Calculated properties

| Compound | Symmetry | Method | E_hull [meV per atom] | Cohesive energy [eV atom⁻¹] | DOS(E_F) [per eV per atom] | Bare electronic specific heat coefficient γ [mJ/(mol K²)] | Volumetric mass density [g/cm³] |
|---|---|---|---|---|---|---|---|
| Zr4RuCu | P4/mmm | r2SCAN meta-GGA | 28 | 5.77 | 0.63 | 8.82 | 7.60 |
| monoclinic Al2ZnY8 | C2/m | r2SCAN meta-GGA | 51 | 3.99 | 0.80 | 20.6 | 4.48 |